We ran r²SCAN+U on CaFe2O2(PO4)2 [Fddd] and found that its plasma energy is 0.56 eV, its √⟨v_F²⟩ is 2.42 ×10⁵ m/s, its figure of merit ρ_0λ is 414 ×10⁻¹⁶ Ω m², its ω_p,min is 0.35 eV, its largest intraband plasma frequency is 0.69 eV and its ρ × λ (best axis) is 293 ×10⁻¹⁶ Ω m². We ran r2SCAN on Sc3HfZn4 [P4/mmm] and found that its volume-normalized absorption cross section of a small nanosphere in water (400–700 nm) is 16 μm²/μm³ and its volume-normalized absorption cross section of a small nanosphere in water (700–1350 nm) is 5.1 μm²/μm³. We ran HSE06 on InSbTeO₆ [P312] and found that its lowest zone-center optical phonon frequency (negative if imaginary) is 39.42 cm-1. We ran r2SCAN on Ag₃PTe₂S₂ [Pmn2₁] and found that its V/N is 25.1 A^3/atom. When BaV₂O₅(SeO₃) [Pnma] is calculated with r²SCAN shifted to the HSE06 gap, the long-wavelength refractive index is 2.09, the ε_inf is 4.37, the real part of the complex refractive index at 589 nm is 2.18, the optical anisotropy Δn in the long-wavelength limit is 0.061, the optical anisotropy Δn (589 nm) is 0.098 and the Abbe number (ν_d) is 16. We ran r²SCAN+rVV10 on HfO₂–ZrO₂–Al₂O₃ glass (47.4 mol% HfO₂, 37 mol% ZrO₂, 15.6 mol% Al₂O₃) (remark: a learned potential made the glass) and found that its specific heat capacity in the harmonic approximation at 100 K is 0.140 J/(g K), its specific heat capacity in the harmonic approximation at 150 K is 0.221 J/(g K), its specific heat capacity in the harmonic approximation at 200 K is 0.287 J/(g K), its specific heat capacity in the harmonic approximation at 250 K is 0.338 J/(g K), its specific heat capacity in the harmonic approximation at 300 K is 0.375 J/(g K) and its specific heat capacity in the harmonic approximation at 400 K is 0.424 J/(g K). When V6CoNi [Pm-3] is calculated with r2SCAN, the volume-normalized absorption cross section of a small nanosphere in water (400–700 nm) is 10 μm²/μm³ and the volume-normalized absorption cross section of a small nanosphere in water (700–1350 nm) is 2.4 μm²/μm³. We ran r2SCAN on La2YAg3 [P4/mmm] and found that its volume-normalized absorption cross section of a small nanosphere in water (400–700 nm) is 28 μm²/μm³ and its volume-normalized absorption cross section of a small nanosphere in water (700–1350 nm) is 7.3 μm²/μm³. When Fm-3m Co2FeAl(111) on P63mc CdBr2(0001) [4H polytype] is calculated with r²SCAN+rVV10 with HSE06 band edges (remark: this method failed a lab check: a barrier's change between two metals on one substrate), the n-type SBH is 0.103 eV and the p-type SBH is 3.78 eV. When EuMo6Se8 [R-3] is calculated with HSE06, the calculated bandgap energy is 0.00 eV. We ran r²SCAN+rVV10 on C₆H₁₄Cl₄N₄ [Pnnm] and found that its B_0 is 26 GPa. When Ba2Ca2Ga3 [C2/m] is calculated with r2SCAN, the plasma energy is 2.90 eV, the √⟨v_F²⟩ is 4.03 ×10⁵ m/s, the figure of merit ρ_0λ is 26.4 ×10⁻¹⁶ Ω m², the ω_p,min is 1.79 eV, the largest intraband plasma frequency is 4.04 eV and the ρ × λ (best axis) is 15.8 ×10⁻¹⁶ Ω m². We ran HSE06 on SrH2PbO2BrCl [Cm] (+1% uniaxial strain along [100]) and found that its calculated smallest direct gap is 4.423 eV. When Mg₂In₃Ga₂ [P1̄] is calculated with r2SCAN, the elastic stiffness constant C24 is -8.0 GPa, the elastic stiffness constant C25 is -3.7 GPa, the elastic stiffness constant C26 is 1.9 GPa, the elastic stiffness constant C34 is -3.3 GPa, the elastic stiffness constant C35 is 3.1 GPa and the elastic stiffness constant C36 is -5.8 GPa. We ran PBEsol on AgPbSeBr [P4/nmm] and found that its DOS near E_F (about ±0.2 eV) is 0.168 states/eV per atom. We ran r2SCAN on the (101) surface of Sr2AgHg2(AsO4)3 [I41/acd] (remark: perhaps lowered by a distortion) and found that its specific surface energy is 0.79 J m-2. When cubic ZrMo₂(100) on trigonal CaI₂(0001) is calculated with r²SCAN+rVV10, the minimum interfacial distance is 2.88 Å and the interfacial dipole is 0.69 eV. We ran r²SCAN + spin-orbit coupling on electrons in LaGa3(BO3)4 [R32] and found that its maximum power factor per unit relaxation time (PF/τ) at 300 K is 7.2 ×10¹⁰ W/(m K² s), its maximum power factor per unit relaxation time (PF/τ) at 600 K is 8.6 ×10¹⁰ W/(m K² s) and its maximum power factor per unit relaxation time (PF/τ) at 900 K is 7.7 ×10¹⁰ W/(m K² s). We ran r2SCAN on TlSr₂NbO₆ [P2₁/c] and found that its m_e* (11° from c*) is 0.40 m_0, its m_e* along b is 0.47 m_0 and its electron effective mass at 11° from the a axis is 0.53 m_0. We ran r²SCAN+rVV10 on C₇H₁₄ClNS₂Sn [P1̄] and found that its B_0 is 11 GPa. We ran r2SCAN on Sc2MnRh3 [P-3m1] and found that its B_0 is 157 GPa. When V_S in α-yttrium fluorosulfide [P4/nmm] (at the allowed chemical potentials that minimize its formation energy) is calculated with r²SCAN with HSE06 band edges (remark: further charges may be stable), the defect formation enthalpy with the Fermi energy at midgap is -0.75 eV. We ran r²SCAN+U and HSE06 on FeIn(AsO₄)₂ [I4̄m2] and found that its largest ω_LO among the polar modes is 951 cm-1. We ran r²SCAN+rVV10 on Cs₄MgCd₅Te₂S₆ [P2₁] and found that its net magnetic moment μ is 0.00 μ_B/atom. When Cs₂CaCl₄ [I4/mmm] is calculated with LDA, the calculated smallest direct gap is 5.129 eV. We ran r2SCAN on Li₂PaNpO₆ [R3̄] and found that its formation energy from the elements is -3.17 eV atom⁻¹. When La₃NiSn [P6₃/mmc] is calculated with r2SCAN, the La–Ni nearest-neighbor distance is 2.79 Å and the La–Sn nearest-neighbor distance is 3.50 Å. When C₄H₁₆I₄N₂O₂Pb [P2₁/c] is calculated with r²SCAN+rVV10, the calculated direct band gap is 2.28 eV and the bandgap calculated with spin–orbit coupling (SOC) is 1.39 eV. We ran r2SCAN on TaNbCo₄ [F4̄3m] and found that its EFG tensor eigenvalue V_zz for Ta is 0.00 ×10²¹ V/m², its EFG tensor eigenvalue V_zz for Nb is 0.00 ×10²¹ V/m², its EFG tensor eigenvalue V_zz for Co is -3.76 ×10²¹ V/m², its asymmetry parameter of the electric field gradient at Co is 0.00, its size of the Co NMR quadrupolar coupling C_Q is 38.2 MHz and its highest-frequency Co NQR line is 8.18 MHz. We ran r2SCAN on NbV₂Pd₉ [I4/mmm] and found that its mass density is 10.79 g/cm^3, its ΔE vs. competing phases is 2 meV atom⁻¹, its cohesive energy per atom is 4.72 eV atom⁻¹ and its DOS at E_F is 0.63 per eV per atom. We ran r2SCAN on Mg₅Cd₂In₅ [C2/m] and found that its ρ_ph(300 K) along the most conductive axis is 12.64 μΩ·cm. We ran Meep, on r²SCAN on YZr3N4 [R-3m] and found that its extinction ratio of the wire grid at 365 nm is 3.4 dB and its wire grid polarizer transmission (365 nm) is 77 %.